Simulation summary

C49-TiSi2(010)/Si0.5Ge0.5(001) interface with Sb substituted for Ge or Si, 1.62×10¹⁴ per cm² | r2SCAN (remark: a lone dopant may differ; an idealized interface; this method failed its lab check) | E(X_Si, bulk C49-TiSi2) − E(main interface site): 1.88 eV
Sb_Ge substitutional impurity at the Y3Ge5(0001)∥Ge(111) interface, 1.2×10¹⁴ per cm² | HSE06 (remark: an idealized interface; the same calculation in r2SCAN failed its lab check) | substitutional impurity energy in the bulk of the germanium, referenced to the principal interfacial site: 0.92 eV | energy at the substitutional site in the third Ge atomic layer relative to the main interface site: 0.76 eV | energy at the Ge site in the second atomic layer of Y3Ge5 relative to the main interface site: 0.00 eV | energy at the Ge site in bulk Y3Ge5 relative to the main interface site: -0.04 eV